DFT-PBEsol run on UCu5 [F-43m] finished: conventional cell volume = 329.9 Å³, number of formula units Z = 4
MACE-MPA-0 (machine-learned potential) run on CuCdGe2As4 [I-4, tetragonal] finished: unit-cell volume = 386.5 Å³, number of atoms in the cell = 16, volume per atom = 24.16 Å³
DFT-r2SCAN run on Ca3Zn3Bi2SbH3 [R3, rhombohedral] finished: volume of the conventional unit cell (hexagonal axes, 36 atoms) = 732.5 Å³, volume per atom = 20.35 Å³
DFT-r2SCAN run on BeHfTe [P4/nmm, tetragonal] finished: conventional cell volume (6 atoms) = 134.6 Å³, volume per atom = 22.44 Å³
r²SCAN+U run on tetragonal Ba2YCu3O6 finished: volume of the conventional unit cell = 176.3 Å³, number of atoms in the cell = 12, volume per atom = 14.69 Å³
DFT-r2SCAN run on Rh2PtSn [P4/mmm, tetragonal] finished: volume of the conventional unit cell (4 atoms) = 61.84 Å³, volume per atom = 15.46 Å³
r²SCAN+U run on WMoO6 [Pc, monoclinic] finished: volume of the unit cell = 425.6 Å³, number of formula units Z = 4
r²SCAN+rVV10 run on AgSn2As3 [Cc, monoclinic] finished: cell volume (Z = 4) = 656.6 Å³
DFT-HSE06 run on MgSnAsP [Cc, monoclinic] finished: conventional cell volume (Z = 4) = 420.0 Å³, volume per atom = 26.25 Å³
SevenNet-l3i5 (machine-learned potential) run on ScGa3N3As [P3m1, trigonal] finished: cell volume V (Z = 1) = 117.9 Å³
DFT-PBEsol run on Sr2PtH6 [Cmce, orthorhombic] finished: cell volume V (36 atoms) = 416.4 Å³, volume per atom = 11.57 Å³
r²SCAN+U+rVV10 run on CdCl2-type NiI2 [R-3m, rhombohedral] finished: cell volume (hexagonal axes, Z = 3) = 268.8 Å³
DFT (LDA) run on Ge2SiN4 [Pm, monoclinic] finished: unit-cell volume (Z = 2) = 161.2 Å³
DFT-r2SCAN run on Mg2Pd9Sb [P4/mmm] finished: cell volume V (Z = 1) = 186.5 Å³
DFT-r2SCAN run on MoCo2Ni [I4/mmm, tetragonal] finished: unit-cell volume = 96.24 Å³, number of formula units Z = 2, volume per atom = 12.03 Å³
PET-OMat-S (machine-learned potential) run on CrAlB3 [Cm, monoclinic] finished: volume of the conventional unit cell (10 atoms) = 91.25 Å³, volume per atom = 9.125 Å³
DFT-r2SCAN run on Hf2CuGaSb2 [P-4m2, tetragonal] finished: conventional cell volume = 124.6 Å³, number of atoms in the cell = 6
PBEsol+D3 run on Mg2GeSe4 [I-42m, tetragonal] (remark: doubtful: it relaxed to a cell whose proportions differ from the given one's by over 8%) finished: cell volume (14 atoms) = 363.4 Å³
DFT-r2SCAN run on K2NiMn2S4 [C222, orthorhombic] finished: cell volume V (18 atoms) = 405.9 Å³
DFT-r2SCAN run on RhPt8 [I4/mmm, tetragonal] finished: unit-cell volume (Z = 2) = 272.1 Å³, volume per atom = 15.12 Å³
DFT-r2SCAN run on Mn4GeSiC2 [P-6m2, hexagonal] finished: unit cell volume = 87.28 Å³, number of formula units Z = 1
DFT-PBEsol run on MgCd2Hg2S5 [Imm2, orthorhombic] finished: unit cell volume (20 atoms) = 490.0 Å³
r²SCAN+rVV10 run on Sn6Bi3Sb [R3m, rhombohedral] finished: unit cell volume (hexagonal axes, 30 atoms) = 899.4 Å³
MACE-MPA-0 (machine-learned potential) run on Mg5Pd4Ni [P4/mmm, tetragonal] (remark: doubtful: it relaxed to a cell whose proportions differ from the given one's by over 8%) finished: cell volume = 157.0 Å³, number of formula units Z = 1
r²SCAN+rVV10 run on RaAu2Bi4 [P4_2/mnm, tetragonal] finished: volume of the unit cell (Z = 2) = 418.7 Å³
SevenNet-l3i5 (machine-learned potential) run on L12-ordered CoPd3 finished: cell volume V (Z = 1) = 58.11 Å³, volume per atom = 14.53 Å³
DFT (LDA) run on Y3N2 [R-3m, rhombohedral] finished: unit-cell volume (hexagonal axes, 15 atoms) = 263.6 Å³
DFT-r2SCAN run on inverse spinel Mg2TiO4 [Imma, orthorhombic] finished: volume of the conventional unit cell (Z = 4) = 299.6 Å³, volume per atom = 10.70 Å³
SevenNet-l3i5 (machine-learned potential) run on Mg2SnPCl3 [P4/mmm] finished: unit-cell volume = 159.5 Å³, number of formula units Z = 1
DFT-r2SCAN run on TiMoB4 [Pmmm] finished: unit cell volume = 51.48 Å³, number of formula units Z = 1
PET-OMat-S (machine-learned potential) run on SrP6 [Fddd, orthorhombic] (remark: doubtful: it relaxed to a cell whose proportions differ from the given one's by over 8%) finished: cell volume V (Z = 8) = 1199 Å³
DFT-PBEsol run on WNbC2 [Amm2] finished: cell volume = 172.5 Å³, number of formula units Z = 4